Simulation summary

Pr$_6$Fe$_{13}$Hg (I4/mcm, #140) was studied in DFT (r2SCAN), where its DOS at the Fermi level equals 0.77 per eV per atom. Within DFT (r2SCAN), V5Ru6As (Immm) is found to have a DOS at the Fermi level of 0.63 per eV per atom. Ru$_5$Ir$_3$ (Pmm2, #25) was studied in DFT (r2SCAN), where its DOS at the Fermi level equals 0.80 per eV per atom. Ca$_2$PtAl (R3m, #160) was studied in r²SCAN+rVV10, where its DOS at the Fermi level equals 0.66 per eV per atom.